{"formula": "Hf6TaN8", "sg": "Fm-3m", "xc": "r²SCAN with the coupling to phonons", "electronic specific heat coefficient γ calculated with r2SCAN [mJ/(mol K²)]": 17.69}